Computed values

At the GGA-PBEsol level, rock-salt sodium bromide in Fm-3m shows a volume of the conventional unit cell (Z = 4) of 209.0 Å³.
According to r²SCAN, CaIn in Pm-3m has a cell volume V of 56.58 Å³, a number of formula units Z of 1 and a volume per atom of 28.29 Å³.
According to r²SCAN, GdFe2B2 in I4/mmm has a unit-cell volume (10 atoms) of 122.9 Å³.
According to r²SCAN+D3(BJ), LuBiO3 in Pnma has a unit cell volume of 285.1 Å³ and a number of formula units Z of 4.
At the PET-OMat-S (machine-learned potential) level, Ta3Au2 in I4/mmm shows a unit cell volume (10 atoms) of 178.5 Å³.
According to AM05, A15 Mo3Al in Pm-3n has a unit cell volume of 118.7 Å³ and a number of formula units Z of 2.
At the GGA-PBE level, B3 magnesium selenide shows a cell volume V (Z = 4) of 215.1 Å³.
According to PET-OMat-S+D3(BJ) (machine-learned potential), Hf2ZrS6 in R-3 has a unit cell volume (hexagonal axes, 27 atoms) of 583.3 Å³ and a volume per atom of 21.60 Å³.
According to WC, K2NiF4-type rubidium tetrafluorozincate in I4/mmm has a volume of the unit cell of 232.8 Å³ and a number of atoms in the cell of 14.
According to HSE06+D3, germanium(IV) selenide in P4_2/nmc has a unit-cell volume (Z = 2) of 146.9 Å³.
According to HSE, Ca3USi2O10 in C2/m has a unit-cell volume (Z = 6) of 1245 Å³.
According to r²SCAN+D3(BJ), Ti3ZrS3Se5 in Cm has a conventional cell volume of 522.1 Å³ and a number of formula units Z of 2.
According to SevenNet-0 (machine-learned potential), TiMo2Sb in P4_2/mmc has a volume of the conventional unit cell of 133.1 Å³, a number of atoms in the cell of 8 and a volume per atom of 16.64 Å³.
At the PBE+U level, Na2Ni2O3F2 in C2 shows a cell volume of 536.0 Å³ and a number of formula units Z of 4.
At the r²SCAN level, Sr3RhZn2 in Pnma shows a unit cell volume of 723.4 Å³, a number of formula units Z of 4 and a volume per atom of 30.14 Å³.
According to HSE, CuAg2C3N3S3 in Cm has a unit cell volume of 516.8 Å³ and a number of atoms in the cell of 24.